HfNb2Pd15Si3 [Cmmm] | PET-OMAD-S (machine-learned potential) | volume of the unit cell (Z = 2) 632.7 Å³
MoReS2Se2 [P3m1] | PBE+D3(BJ) | volume of the unit cell 109.1 Å³ | number of formula units Z 1
In2SeS [P6_3mc] | HSE06+D3 | volume of the unit cell 457.4 Å³ | number of formula units Z 4 | volume per atom 28.59 Å³
Mo2Pd3 [I4/mmm] | MACE-MPA-0 (machine-learned potential) | volume of the unit cell 153.3 Å³ | number of formula units Z 2
Y12AlSn3 [P4/mmm] | r²SCAN | volume of the unit cell 448.3 Å³ | number of atoms in the cell 16 | volume per atom 28.02 Å³
BaTaNbO6 [Cm] | MACE-MPA-0 (machine-learned potential) | volume of the unit cell (Z = 2) 292.9 Å³
MgZnSe2 [R3m] | GGA-PBEsol | volume of the unit cell (hexagonal axes) 581.5 Å³ | number of atoms in the cell 24 | volume per atom 24.23 Å³
Sc2SbTe [P-6m2] | GGA-PBEsol | volume of the unit cell 99.67 Å³ | number of formula units Z 1 | volume per atom 24.92 Å³
BaSrZn2Sn2 [P-3m1] | MACE-MPA-0 (machine-learned potential) | volume of the unit cell 180.3 Å³ | number of formula units Z 1
PbBi2S4 [Pnma] | RPBE (remark: it relaxed far from the starting structure) | volume of the unit cell (28 atoms) 807.8 Å³
Ba2Ag6Al11 [R-3m] | r²SCAN | volume of the unit cell (hexagonal axes, Z = 3) 1102 Å³
Mg2Zn2S3Se [P3m1] | MACE-MPA-0 (machine-learned potential) | volume of the unit cell 181.0 Å³ | number of formula units Z 1 | volume per atom 22.62 Å³
ZrHfSi2 [Pmmm] | GGA-PBE | volume of the unit cell (4 atoms) 71.94 Å³ | volume per atom 17.99 Å³
SrAgW2O8 [P-1] | r²SCAN | volume of the unit cell (12 atoms) 167.9 Å³
HfTiS4 [C2/m] | r2SCAN+D3(BJ) | volume of the unit cell (12 atoms) 249.0 Å³ | volume per atom 20.75 Å³
NaMgBi [Pbca] | r²SCAN | volume of the unit cell (24 atoms) 669.4 Å³ | volume per atom 27.89 Å³